First-principles data

At the DFT-r2SCAN level, Ag8P [I4/mmm, No. 139] shows a plasma frequency of 4.76 eV, a v_F,rms of 7.53 ×10⁵ m/s, a resistivity–mean free path product (ρλ) of 17.1 ×10⁻¹⁶ Ω m², a lowest free-carrier plasma energy of 4.74 eV, a maximum plasma frequency of 4.81 eV and a ρλ product along the best axis of 16.4 ×10⁻¹⁶ Ω m². At the DFT-r2SCAN level, FePd2Pt8 [C2/m, No. 12] shows a D(E_F) of 1.00 per eV per atom. At the r²SCAN+rVV10 level, C16H17NO3S [P-1, No. 2] shows a N 2p PDOS per atom integrated over occupied states of 3.5, a DOS-weighted average of E − E_VBM over occupied N 2p states of -6.21 eV, a S 3p PDOS per atom integrated over occupied states of 4.0 and a DOS-weighted average of E − E_VBM over occupied S 3p states of -2.28 eV. At the DFT-r2SCAN level, Tl3AgMn2Se6 [C2/m, No. 12] shows a Tl 6s PDOS per atom integrated over occupied states of 1.8, a Tl 6s-band center vs. E_F (occupied states) of -4.94 eV, a Tl 6p PDOS per atom integrated over occupied states of 1.1, an Ag 4d PDOS per atom integrated over occupied states of 9.7, an Ag 4d-band center vs. E_F (occupied states) of -3.81 eV and a Mn 3d PDOS per atom integrated over occupied states of 5.3. According to v2-sregTM, NiMoO3 [R-3] has a density of states N(E) averaged over approximately E_F ± 0.2 eV of 0.322 states/eV per atom, a spin polarization near the Fermi level of 65.42 % and a maximum local spin moment of 1.372 μ_B. According to DFT-r2SCAN, ScHf6Zr [Amm2, No. 38] has an absorptive part ε_2 of the interband dielectric function averaged from 800 to 2500 nm of 34. At the DFT-r2SCAN level, a Zn2PN3(110) slab [Cmc2_1, No. 36] (terminated by a half-occupied layer of Zn, with N beneath, from the bulk band edges) shows a VBM depth below vacuum of 5.92 eV. According to DFT-r2SCAN, CuGeAsS [R3m, No. 160] (at T = 600 K) has an intragrain lattice thermal conductivity along a for a grain size of 100 nm of 4.0 W/mK, an intragranular κ_lat along the b axis (grain size 100 nm) of 4.0 W/mK and a lattice thermal conductivity along the c axis within a single 100 nm grain of 2.8 W/mK. According to r²SCAN+rVV10, Sb2Te2Se [R3m, No. 160] has an energy above the ground-state hull of 30 meV/atom, an E_coh of 2.82 eV/atom, a crystallographic density D_x of 6.23 g/cm^3 and a DFT+SOC formation energy of -0.154 eV/atom. At the DFT-r2SCAN level, La2CuS4 [P2_1/m, No. 11] shows a perceptual lightness L* of 57, a color coordinate a* of -3, a CIE b* of -2 and a C* (CIELAB color) of 4. At the r²SCAN with HSE06 band edges level, the HfSi2/Si(111) contact shows an n-type SBH of 0.472 eV and a p-type SBH of 0.647 eV. Measurements on HfSi2 on Si find a Schottky barrier for electrons of 0.55 eV (n-type). According to r²SCAN+rVV10, CaLa2SnN [P4/mmm, No. 123] has a volume of 25.4 Å3/atom.